| crystal | space group | theory | isochoric heat capacity (50 K) [J/(mol K)] | isochoric heat capacity (100 K) [J/(mol K)] | isochoric heat capacity (200 K) [J/(mol K)] | isochoric heat capacity (298 K) [J/(mol K)] | isochoric heat capacity (600 K) [J/(mol K)] | isochoric heat capacity (1000 K) [J/(mol K)] | experiment |
|---|---|---|---|---|---|---|---|---|---|
| RhMn$_{2}$Se$_{4}$ | Cm | r²SCAN | 57.4 | 119.7 | 157.5 | 166.6 | 172.2 | 173.6 | - |
| Li2CeN2 | P-3m1 | r²SCAN | 11.0 | 36.0 | 78.0 | 98.5 | 117.0 | 122.0 | - |
| ZrAgKSeS$_{2}$ | P2$_{1}$/m | r²SCAN | 51.6 | 98.4 | 132.0 | 141.0 | 147.6 | 148.8 | - |
| AgCu3O4 | P42/m | r²SCAN | 32.0 | 74.4 | 132.0 | 160.8 | 188.0 | 195.2 | - |
| Mn$_{13}$Y$_{10}$C$_{18}$ | I$\bar{4}$3m | r²SCAN | 94 | 324 | 627 | 779 | 943 | 992 | - |
| A15 GaMo$_{3}$ | Pm$\bar{3}$n | r²SCAN | 15.6 | 53.6 | 84.0 | 92.0 | 98.0 | 99.2 | - |
| A15 IrTi$_{3}$ | Pm$\bar{3}$n | r²SCAN | 27.6 | 62.4 | 87.2 | 93.6 | 98.0 | 99.2 | - |
| In$_{2}$Fe$_{2}$O$_{7}$ | Fd$\bar{3}$m | r2SCAN+U | 43 | 101 | 183 | 222 | 258 | 268 | - |
| Cr$_{9}$Sr$_{6}$O$_{2}$S$_{22}$ | R$\bar{3}$ | r²SCAN | 230 | 511 | 780 | 874 | 944 | 963 | - |
| Cu$_{2}$LaF$_{6}$ | C2/m | r²SCAN | 56.7 | 120.6 | 181.8 | 202.5 | 218.7 | 222.3 | - |
| cobalt indate (CoIn2O4) | Fd$\bar{3}$m | r2SCAN+U | 21.0 | 57.4 | 112.7 | 140.0 | 164.5 | 170.8 | - |
| potassium tetrabromoaluminate (KAlBr4) | Pnna | r2SCAN+rVV10 | 77.4 | 110.4 | 132.6 | 141.0 | 147.0 | 148.8 | - |
| CsMgPO4 | P21/c | r²SCAN | 39.9 | 65.1 | 99.4 | 121.8 | 153.3 | 165.9 | - |
| ScInP$_{2}$O$_{8}$ | I$\bar{4}$m2 | r²SCAN | 19 | 72 | 150 | 196 | 259 | 283 | - |
| ZrCu$_{4}$Te$_{4}$ | I$\bar{4}$2m | r2SCAN+rVV10 | 93.6 | 167.4 | 207.0 | 216.0 | 222.3 | 224.1 | - |
| MgFeSe$_{2}$O$_{8}$ | I$\bar{4}$m2 | r2SCAN+U | 42 | 108 | 182 | 221 | 271 | 288 | - |
| PaBa$_{3}$NaO$_{6}$ | R$\bar{3}$c | r²SCAN | 72 | 147 | 217 | 243 | 265 | 271 | - |
| 6H-TcBaO$_{3}$ | - | r²SCAN | 19.5 | 47.5 | 83.0 | 100.5 | 117.5 | 122.0 | - |
| rock-salt MnTe | Fm-3m | r2SCAN+rVV10 | 25.4 | 40.8 | 47.4 | 48.8 | 49.6 | 49.8 | MnTe (P63/mmc): heat capacity 18.38 cal/(mol K) (polycrystal, 304.5 K, near the magnetic heat capacity maximum, calorimetry) |
| Mn2SnSe4 | Pnma | r2SCAN+rVV10 | 70.0 | 126.7 | 159.6 | 167.3 | 172.9 | 173.6 | - |
| Cu$_{3}$Ba$_{2}$O$_{5}$ | Cmmm | r²SCAN | 46 | 114 | 185 | 214 | 239 | 246 | - |
| CuBa$_{2}$Si$_{2}$O$_{7}$ | P$\bar{4}$2$_{1}$m | r²SCAN | 50 | 109 | 178 | 217 | 269 | 287 | - |
| TaF5 | C2/m | r2SCAN+rVV10 | 32.4 | 67.8 | 102.6 | 120.6 | 140.4 | 145.8 | heat capacity 130.46 J/(mol K) (298 K) |
| Zn$_{2}$TeSe | P$\bar{4}$m2 | r2SCAN+rVV10 | 37.2 | 70.0 | 90.4 | 95.2 | 98.8 | 99.2 | - |